{"compound": "trigonal GaInSSe₂", "space_group": "P3m1, #156", "method": "r2SCAN+rVV10", "volume of the unit cell [Å³]": 114.8, "number of atoms in the cell": 5}
{"compound": "beta-V₂Mn₂O₇", "method": "r2SCAN", "unit cell volume [Å³]": 272.5, "number of atoms in the cell": 22}